ZnMn2SnO6 (space group R3), FM; DFT-PBEsol; VRH shear modulus G: 48.47 GPa; E_Hill: 133.2 GPa; elastic stiffness coefficient c11: 288.9 GPa; elastic stiffness coefficient c12: 174.1 GPa; elastic stiffness coefficient c13: 118.1 GPa; elastic stiffness coefficient c33: 227.7 GPa